cubic Li$_3$AlN$_2$ (lithium aluminum nitride) (No. 206) by r2SCAN+SOC → valence split off energy 0.016 eV, valence spin splitting 0.00 meV, valence spin splitting coefficient α 0.00 eV Å, conduction spin splitting 0.00 meV, conduction spin splitting coefficient α 0.00 eV Å
Co4Pt5 (I4/mmm) by r2SCAN → bulk modulus 242 GPa
antifluorite K$_2$S (111)/orthorhombic PbCl$_2$ (001) heterojunction by r2SCAN+rVV10 with HSE06 band edges → valence offset (film less substrate) 1.92 eV
tetragonal zinc diphosphide, (001) in-plane biaxial strain of +2% by r2SCAN → energy relative to the unstrained cell 7.002 meV/atom, mean in-plane stress, positive in tension 2.786 GPa
orthorhombic ordered Rb$_{0.5}$K$_{0.5}$Sc$_9$Zr$_4$O$_2$ (No. 25) by r2SCAN (remark: the magnetic order is undecided) → largest atomic moment 0.50 μB, magnetisation 0.10 T, size of the spin polarisation at Fermi level 17 %, lead of parallel spins over the best other order 0.0 meV per magnetic atom
monoclinic Ba$_2$GeNAs (No. 11), (010) surface, 8.4 Å slab by HSE06 → surface energy 0.40 J/m2
orthorhombic HgZn$_2$S$_2$Se (No. 44) by LDA → hole mass (harmonic mean over directions) 0.190 m_e
In2Sc2Ni (Fmmm) by r2SCAN+rVV10 → density of states within about 0.4 eV of the Fermi level 0.712 states/eV per atom
Nb$_{0.143}$Sn$_{0.857}$Se$_2$ (No. 164), random alloy by r2SCAN+rVV10 → mixing energy 20.1 meV/atom, interaction parameter 0.491 eV per shared site, net spin moment 0.02 μB/atom, density 5.78 g/cm³, volume above Vegard's law 1.7 %
monoclinic TlIn$_5$S$_6$ (No. 11) by r2SCAN+rVV10 → calculated band gap 1.25 eV
orthorhombic CuAlSTe (No. 25) by MS0 → calculated band gap 0.70 eV
AuCu5 (Cmmm) by r2SCAN → lattice constant a 3.687 Å, lattice constant b 11.03 Å, lattice constant c 3.692 Å
orthorhombic Cr$_5$Co$_6$Ru (No. 65) by r2SCAN → energy of formation 0.18 eV/atom
rhombohedral MgTi$_3$Ni$_4$ (No. 166) by r2SCAN → unscreened plasma energy of free electrons 3.02 eV, least unscreened plasma energy over polarisations 2.47 eV, lowest plasmon 15.25 eV, sunlight absorbed by an opaque piece 44 %, daylight through a 10 nm film 27 %, width of hyperbolic range 0.00 eV
rhombohedral Y$_4$Au$_2$Zn (No. 166) by r2SCAN → bulk modulus 70 GPa
rhombohedral Y$_3$C$_2$ (No. 166) by rVV10 (remark: without LO-TO splitting) → top optical phonon 514 cm-1